Simulation summary

| formula | space group | theory | result |
|---|---|---|---|
| In$_3$PAs$_2$ | P3m1 | DFT-PBEsol | volume of the unit cell (Z = 1) 163.4 Å³ |
| Al$_3$InN$_4$ | Amm2 | DFT-PBEsol | volume of the unit cell 194.0 Å³; number of formula units Z 2 |
| Lu2MgS4 | Fd-3m | DFT-PBEsol | volume of the unit cell (Z = 8) 1281 Å³ |
| HoAu$_3$ | Pmmn | DFT-r2SCAN | volume of the unit cell 469.2 Å³; number of formula units Z 6 |